Q: What does PBEsol give for Si<sub>5</sub>C<sub>3</sub>Ge<sub>2</sub> (space group I-4m2, #119)?
A: The electronic DOS in a window of about ±0.2 eV centered on the Fermi energy is 0.164 states/eV per atom.

Q: What does r²SCAN give for FeSn2 (space group I4/mcm) (at 600 K)?
A: The Λ<sub>median</sub> of heat-carrying phonons is 17 nm, the median v<sub>g</sub> of heat-carrying phonons is 2.4 km/s and the median relaxation time of heat-carrying phonons is 6.5 ps.

Task: estimate the HSE06 result for KMnOsO<sub>6</sub> (space group P312, #149).
Answer: calculated bandgap 1.72 eV

Q: What does r²SCAN give for a neutral B interstitial (B<sub>i</sub>) in Pd<sub>7</sub>B<sub>3</sub> (space group P6<sub>3</sub>mc, #186) (supercell of 40 atoms)?
A: The electronic DOS in a window of about ±0.4 eV centered on the Fermi energy is 0.319 states/eV per atom.

Q: What does PBEsol give for BaCo<sub>2</sub>Ge (space group P6<sub>3</sub>/mmc, #194)?
A: The magnetic moment is 0.60 μB per atom.

Q: What does r²SCAN with HSE06 band edges give for In on Zn's site in ZnAl2GeN4 (space group I-42m)?
A: The (+1/0) defect level above the top of the valence band is 4.18 eV and the (+1/0) defect level below the bottom of the conduction band is 0.05 eV.

Q: What does r²SCAN+rVV10 give for K<sub>2</sub>GaAlTe<sub>4</sub> (space group I-4, #82)?
A: The E<sub>hull</sub> is 50 meV atom⁻¹, the cohesive energy per atom is 3.18 eV atom⁻¹, the ρ is 4.05 g/cc and the formation energy E<sub>f</sub> calculated with spin–orbit coupling (SOC) is -0.839 eV atom⁻¹.

Task: estimate the r²SCAN with HSE06 band edges result for a Mn atom occupying a Ga lattice site (MnGa) in Ga<sub>4</sub>SiO<sub>8</sub> (space group C2/m, #12) (site multiplicity 4, Wyckoff letter i, coordinates 0.46, 0, 0.28) (remark: further charges may be stable).
Answer: E<sub>ZPL</sub> (electron capture, initial charge +1) 2.57 eV, lattice relaxation energy for electron capture by the +1 charge state 1.25 eV, ⟨ħω⟩ (e⁻ capture, initial q = +1) 85 meV, lower limit of the Huang-Rhys parameter for electron capture at q = +1 14.6, configuration-coordinate crossing-point barrier for electron capture by the +1 charge state 0.35 eV and emission maximum assuming radiative electron capture by a center of charge +1 1.32 eV

Q: What does r²SCAN give for Zr<sub>2</sub>Zn<sub>2</sub>Sn (space group Cmmm, #65)?
A: The first-neighbor distance r(Zn–Zn) is 2.48 Å, the closest Zn–Sn contact distance is 2.73 Å and the closest Zr–Zn contact distance is 2.85 Å.

Q: What does r²SCAN give for BaPdAg<sub>2</sub>In<sub>4</sub> (space group R-3m, #166)?
A: The ε<sub>2</sub>^inter(0.5 eV) is 54, the ε<sub>2</sub>^inter(0.75 eV) is 36, the ε<sub>2</sub>^inter(1 eV) is 25, the ε<sub>2</sub>^inter(1.25 eV) is 17, the ε<sub>2</sub>^inter(1.5 eV) is 16 and the ε<sub>2</sub>^inter(2 eV) is 21.

Q: What does r²SCAN give for Ta<sub>2</sub>AlB (space group P6<sub>3</sub>/mmc, #194)?
A: The DOS at the Fermi level is 0.24 per eV per atom.

Task: estimate the r²SCAN+rVV10 result for C<sub>26</sub>H<sub>38</sub>N<sub>4</sub>NiO<sub>4</sub> (space group P-1, #2).
Answer: E<sub>form</sub> -0.17 eV atom⁻¹

Task: estimate the r²SCAN result for La3Mg9Ag2 (space group Immm).
Answer: average QTAIM atomic volume of La 29.9 Å3, average QTAIM atomic volume of Mg 20.4 Å3 and average QTAIM atomic volume of Ag 42.6 Å3

Task: estimate the r²SCAN result for the dilute limit of Cu doping in D019 Mn<sub>3</sub>Ge (remark: it replaces Ge).
Answer: enthalpy of dissolution per solute atom at saturation 0.41 eV and volume change ΔV 3.7 Å³ per solute atom

Q: What does r²SCAN+rVV10 give for Sn<sub>2</sub>SeS<sub>3</sub> (space group R-3m, #166)?
A: The mean atoms-in-molecules (AIM) charge on Sn is 1.61 e, the mean atoms-in-molecules (AIM) charge on Se is -0.67 e and the mean atoms-in-molecules (AIM) charge on S is -0.85 e.

Task: estimate the vdW-DF-C09 result for Y<sub>2</sub>Si<sub>2</sub>CN<sub>6</sub> (space group Immm, #71) (remark: doubtful: the gap is so narrow that the bands may be inverted).
Answer: conduction-band effective mass 0.79 mₑ

Q: What does r²SCAN+rVV10 give for C<sub>4</sub>H<sub>3</sub>N<sub>5</sub> (space group P2<sub>1</sub>/c, #14)?
A: The E<sub>hull</sub> is 354 meV atom⁻¹, the cohesive energy per atom is 4.95 eV atom⁻¹ and the ρ is 1.68 g/cc.

Task: estimate the r²SCAN+D3(BJ) result for a sheet of Be2H3BO5 (space group P1) (2 layers).
Answer: cleavage energy E<sub>cl</sub> 3.00 J m⁻²

Q: What does PET-OMat-S (machine-learned potential) give for Rh<sub>3</sub>Zn<sub>2</sub>Sb (space group P-3m1, #164) (under uniaxial strain of +3% in the [11-20] direction)?
A: The lowest optical-branch frequency at the BZ center (negative for an imaginary mode) is 87.01 cm^-1.

Task: estimate the r²SCAN+rVV10 result for Cs<sub>3</sub>AcU<sub>2</sub>Te<sub>6</sub> (space group C2/m, #12).
Answer: E<sub>form</sub> -1.43 eV atom⁻¹

Task: estimate the r²SCAN result for the 121Sb Mössbauer spectrum of HfPd7Sb2 (space group I4/mmm).
Answer: δ<sub>IS</sub> (Sb, rel. to InSb) 1.28 mm/s, Sb quadrupole interaction eQV_zz 2.65 mm/s, EFG V<sub>zz</sub> (Sb) -6.05 ×10²¹ V/m² and electric field gradient asymmetry η at the antimony nucleus 0.00

Q: What does r²SCAN with HSE06 band edges give for Te vacancy in ScAlTeO6 (space group P-31c) (remark: further charges may be stable)?
A: The (+1/0) defect level above the top of the valence band is 1.93 eV, the (+1/0) defect level below the bottom of the conduction band is 3.36 eV, the (0/-1) defect level above the top of the valence band is 2.62 eV, the (0/-1) defect level below the bottom of the conduction band is 2.68 eV, the (-1/-2) defect level above the top of the valence band is 2.63 eV and the (-1/-2) defect level below the bottom of the conduction band is 2.67 eV.

Q: What does r²SCAN+rVV10 give for C<sub>7</sub>H<sub>6</sub>O<sub>3</sub>S (space group P2<sub>1</sub>/c, #14)?
A: The E<sub>form</sub> is -0.25 eV atom⁻¹.

Q: What does r²SCAN give for SrNiPtAl5 (space group Imm2)?
A: The unscreened Drude ħω_p is 4.69 eV, the smallest eigenvalue of the unscreened plasma frequency tensor is 4.18 eV, the lowest plasmon energy is 14.68 eV, the quasi-static Q<sub>LSPR</sub> (−ε<sub>1</sub>/ε<sub>2</sub>) at 633 nm is 0.13, the percentage of solar radiation absorbed by an opaque slab is 40 % and the fraction of daylight transmitted by a 10-nm-thick film is 27 %.